{"formula": "Al2MnSSe3", "sg": "No. 1", "xc": "r2SCAN", "quadrupole coupling size (S) [MHz]": 12.0, "highest NQR line (S) [MHz]": 6.36}
{"formula": "GeOZr3", "sg": "No. 63", "xc": "r2SCAN", "quadrupole coupling size (O) [MHz]": 1.63, "highest NQR line (O) [MHz]": 0.486}
{"formula": "Ba2OSiSr", "sg": "No. 123", "xc": "r²SCAN+rVV10", "quadrupole coupling size (Sr) [MHz]": 76.0, "highest NQR line (Sr) [MHz]": 12.7, "field gradient Vzz (Si) [×10²¹ V/m²]": -1.63, "field gradient's asymmetry (Si)": 0.00, "field gradient Vzz (O) [×10²¹ V/m²]": 1.96, "field gradient's asymmetry (O)": 0.00}
{"formula": "Bi2Cs2HgK2", "sg": "No. 166", "xc": "r²SCAN+rVV10", "quadrupole coupling size (K) [MHz]": 1.21, "highest NQR line (K) [MHz]": 0.606, "field gradient Vzz (Bi) [×10²¹ V/m²]": 60.5, "field gradient's asymmetry (Bi)": 0.00, "quadrupole coupling size (Bi) [MHz]": 618, "highest NQR line (Bi) [MHz]": 103}
{"formula": "Ca2Ge2K2O7", "sg": "No. 162", "xc": "r2SCAN", "quadrupole coupling size (Ca) [MHz]": 0.555, "highest NQR line (Ca) [MHz]": 0.119, "field gradient Vzz (Ge) [×10²¹ V/m²]": 10.1, "field gradient's asymmetry (Ge)": 0.00, "quadrupole coupling size (Ge) [MHz]": 47.8, "highest NQR line (Ge) [MHz]": 7.96}
{"formula": "C5H3CoN8NaO2", "sg": "C2/c", "xc": "r²SCAN+rVV10", "quadrupole coupling size (Co) [MHz]": 104, "highest NQR line (Co) [MHz]": 22.0}
{"formula": "HfSn6Ti6", "sg": "No. 191", "xc": "r2SCAN", "quadrupole coupling size (Ti) [MHz]": 23.8, "highest NQR line (Ti) [MHz]": 4.97}
{"formula": "As4HfPd4TiZr", "sg": "No. 6", "xc": "r2SCAN", "quadrupole coupling size (Zr) [MHz]": 12.9, "highest NQR line (Zr) [MHz]": 3.87, "field gradient Vzz (Ti) [×10²¹ V/m²]": 2.69, "field gradient's asymmetry (Ti)": 0.79, "quadrupole coupling size (Ti) [MHz]": 16.1, "highest NQR line (Ti) [MHz]": 3.21}
{"formula": "CuF6Sr2", "sg": "No. 139", "xc": "r²SCAN+U", "quadrupole coupling size (Cu) [MHz]": 139, "highest NQR line (Cu) [MHz]": 69.4}
{"formula": "F8KNa2Sn", "sg": "No. 10", "xc": "r2SCAN", "quadrupole coupling size (Na) [MHz]": 2.65, "highest NQR line (Na) [MHz]": 1.33, "field gradient Vzz (Sn) [×10²¹ V/m²]": 2.93, "field gradient's asymmetry (Sn)": 0.84}
{"formula": "SrIrPdGaSn", "sg": "P4/nmm", "xc": "r2SCAN", "quadrupole coupling size (Pd) [MHz]": 131, "highest NQR line (Pd) [MHz]": 39.2, "field gradient Vzz (Ga) [×10²¹ V/m²]": -6.81, "field gradient's asymmetry (Ga)": 0.00, "quadrupole coupling size (Ga) [MHz]": 28.2, "highest NQR line (Ga) [MHz]": 14.1}
{"formula": "Cl6Cu2LiMn", "sg": "No. 15", "xc": "r²SCAN+U", "quadrupole coupling size (Cu) [MHz]": 50.0, "highest NQR line (Cu) [MHz]": 26.1, "field gradient Vzz (Mn) [×10²¹ V/m²]": 0.32, "field gradient's asymmetry (Mn)": 0.15, "quadrupole coupling size (Mn) [MHz]": 2.58, "highest NQR line (Mn) [MHz]": 0.771}
{"formula": "BaMg2O7Ti2", "sg": "No. 44", "xc": "r2SCAN", "quadrupole coupling size (Mg) [MHz]": 5.92, "highest NQR line (Mg) [MHz]": 1.69, "field gradient Vzz (Ti) [×10²¹ V/m²]": -3.19, "field gradient's asymmetry (Ti)": 0.71, "quadrupole coupling size (Ti) [MHz]": 19.0, "highest NQR line (Ti) [MHz]": 3.86}
{"formula": "MgZnCoF6", "sg": "P-31c", "xc": "r²SCAN+U", "quadrupole coupling size (Zn) [MHz]": 3.56, "highest NQR line (Zn) [MHz]": 1.07, "field gradient Vzz (Co) [×10²¹ V/m²]": 9.89, "field gradient's asymmetry (Co)": 0.00, "quadrupole coupling size (Co) [MHz]": 100, "highest NQR line (Co) [MHz]": 21.5}
{"formula": "NiPtRuTi", "sg": "No. 47", "xc": "r2SCAN", "quadrupole coupling size (Ni) [MHz]": 3.86, "highest NQR line (Ni) [MHz]": 1.93, "field gradient Vzz (Ru) [×10²¹ V/m²]": -6.15, "field gradient's asymmetry (Ru)": 0.82, "quadrupole coupling size (Ru) [MHz]": 68.4, "highest NQR line (Ru) [MHz]": 18.6}
{"formula": "TiNi (titanium nickelide)", "sg": "No. 62", "xc": "r2SCAN", "quadrupole coupling size (Ni) [MHz]": 11.9, "highest NQR line (Ni) [MHz]": 6.13}